First-principles data

1. CaPtZn (P6̄2m, hexagonal): r2SCAN DOS at EF 0.28 per eV per atom
2. TiGe2 (Cmcm): r2SCAN DOS at EF 0.26 per eV per atom
3. Zr₂Ni₃Si₅ (Ibam, orthorhombic): r2SCAN DOS at EF 0.23 per eV per atom
4. Nb₂VTe₄ (C2/m, monoclinic): r2SCAN DOS at EF 0.43 per eV per atom
5. Sn₂GeTe₃ (Immm, orthorhombic): r²SCAN+rVV10 DOS at EF 0.005 per eV per atom
6. Sc₆P₅S (C2/m, monoclinic): r2SCAN DOS at EF 0.17 per eV per atom
7. Sc4AsP2Se (P2/m): r2SCAN DOS at EF 0.23 per eV per atom
8. TiNi₂Ga₂ (Pmmn, orthorhombic): r2SCAN DOS at EF 0.41 per eV per atom